r2SCAN0 predicts that hedenbergite (FeCaSi2O6) has a net magnetic moment of 0.40 μB/atom.